HgAg3Ti4 [I4/mmm, tetragonal]
functional: DFT-PBEsol
unit cell volume (Z = 2): 266.9 Å³

Pt2Si3 [P63/mmc]
functional: PET-OMat-S (machine-learned potential)
unit cell volume (Z = 2): 163.0 Å³

TiTa2Mo [F-43m]
functional: DFT-r2SCAN
unit cell volume: 271.0 Å³
number of atoms in the cell: 16
volume per atom: 16.94 Å³

HfSn3SSe7 [Cm, monoclinic]
functional: r2SCAN+rVV10
unit cell volume: 620.9 Å³
number of atoms in the cell: 24
volume per atom: 25.87 Å³

In4GaB2P7 [Imm2]
functional: DFT-r2SCAN
unit cell volume: 567.1 Å³
number of atoms in the cell: 28

Bi3SbTe6 [Cm, monoclinic]
functional: PBE+D3(BJ)
unit cell volume: 658.5 Å³
number of atoms in the cell: 20

FeO2 [P42nm]
functional: DFT-PBEsol
unit cell volume (Z = 2): 51.87 Å³
volume per atom: 8.645 Å³

ZnMg3S4 [P-6m2, hexagonal]
functional: DFT-PBEsol
unit cell volume: 163.0 Å³
number of formula units Z: 1

Bi3AgPt4Sr2 [P-4m2, tetragonal]
functional: PET-MAD-S 1.6 (machine-learned potential)
remark: doubtful: it relaxed to a cell whose proportions differ from the given one's by over 8%
unit cell volume: 244.8 Å³
number of formula units Z: 1

lead hafnium oxide (PbHfO3) [Pbam, orthorhombic]
functional: HSE06+D3
unit cell volume (40 atoms): 550.0 Å³

strontium metatantalate (SrTa2O6) [P-31m, trigonal]
functional: DFT-r2SCAN
unit cell volume (9 atoms): 129.8 Å³

CdH2F4 [Fddd, orthorhombic]
functional: PET-MAD-S 1.6 (machine-learned potential)
unit cell volume (56 atoms): 573.7 Å³
volume per atom: 10.25 Å³

CuAgHgSnS4 [I-4]
functional: DFT-r2SCAN
unit cell volume: 366.8 Å³
number of formula units Z: 2

lithium fluoride (LiF) [P63/mmc, hexagonal]
functional: CHGNet 0.3.0 (machine-learned potential)
unit cell volume (Z = 2): 39.92 Å³
volume per atom: 9.981 Å³

Si2GeSn [R3m, rhombohedral]
functional: DFT-PBEsol
unit cell volume (hexagonal axes): 287.9 Å³
number of formula units Z: 3
volume per atom: 23.99 Å³

Al3InN2As2 [Cm, monoclinic]
functional: DFT-PBEsol
unit cell volume: 275.5 Å³
number of formula units Z: 2

AgTi3 [Pm-3n, cubic]
functional: LAK
unit cell volume: 140.4 Å³
number of formula units Z: 2

Ru3Pt [Pmm2]
functional: PET-OMat-S (machine-learned potential)
unit cell volume (4 atoms): 56.81 Å³

MoNbSe4 [Pmma, orthorhombic]
functional: rVV10
unit cell volume: 264.6 Å³
number of formula units Z: 2

Fe3Ti [Pm-3m, cubic]
functional: DFT-r2SCAN
unit cell volume (4 atoms): 50.48 Å³

Al4Ti2Hf [I4/mmm, tetragonal]
functional: DFT-PBEsol
unit cell volume: 234.1 Å³
number of formula units Z: 2

anatase hafnium dioxide [I41/amd, tetragonal]
functional: DFT-r2SCAN
unit cell volume: 168.1 Å³
number of atoms in the cell: 12

PtSbTe [Pbca]
functional: r2SCAN+rVV10
unit cell volume (24 atoms): 581.0 Å³

LiSrIn [Pnma]
functional: DFT-PBE
unit cell volume: 340.7 Å³
number of formula units Z: 4
volume per atom: 28.39 Å³

KSbS2 [C2/c]
functional: DFT-PBEsol
unit cell volume (16 atoms): 458.7 Å³

ZnMg5O6 [C2/m, monoclinic]
functional: rigid-ion Morse (force field)
unit cell volume (Z = 2): 226.7 Å³
volume per atom: 9.448 Å³

Al3Ni2Lu [P6/mmm, hexagonal]
functional: DFT-r2SCAN
unit cell volume (Z = 1): 91.26 Å³

lanthanum monosilicide (LaSi) [P21/m, monoclinic]
functional: DFT-HSE06
unit cell volume: 102.6 Å³
number of formula units Z: 2

BeSiSb2 [Fdd2]
functional: TM
unit cell volume (32 atoms): 768.2 Å³

In3Sb2 [P-3m1]
functional: DFT-r2SCAN
unit cell volume (5 atoms): 155.2 Å³

Ti3MnLi2O8 [R-3m, rhombohedral]
functional: PBE+U
unit cell volume (hexagonal axes, 42 atoms): 472.1 Å³

V2PtS6 [C2/m, monoclinic]
functional: r2SCAN+D3(BJ)
unit cell volume: 312.6 Å³
number of formula units Z: 2